Calculated properties

GGA-PBEsol predicts that Pd5Pt7Al4 [Amm2] has a cell volume V (Z = 2) of 462.4 Å³. BLYP gives Ir2ZnAl [I4/mmm] a cell volume V of 115.4 Å³ and a number of formula units Z of 2. GGA-PBE gives Ba2SnRuO6 [P4/mmm] a cell volume V of 140.8 Å³ and a number of atoms in the cell of 10. LDA predicts that zinc-blende cadmium sulfide has a cell volume V (Z = 4) of 192.6 Å³. GGA-PBE predicts that TaGdN2 [P63/mmc, no. 194] has a cell volume V (8 atoms) of 99.60 Å³. rigid-ion Morse (force field) gives B2 strontium oxide a cell volume V of 29.76 Å³ and a number of atoms in the cell of 2. GGA-PBEsol gives Pb2SbF [P4/mmm] a cell volume V (4 atoms) of 107.4 Å³. MACE-MPA-0 (machine-learned potential) gives Zn2CdO3 [Immm] a cell volume V of 153.5 Å³, a number of atoms in the cell of 12 and a volume per atom of 12.79 Å³.